{"compound": "Pt4Co4Ga", "space_group": "I4/mmm", "method": "HSE", "remark": "doubtful: it includes the strain energy of another functional's geometry", "ΔH_f [eV per atom]": -0.4}
{"compound": "Pb7Pd5", "space_group": "#107", "method": "vdW-DF", "remark": "doubtful: it includes the strain energy of another functional's geometry", "ΔH_f [eV per atom]": -0.1}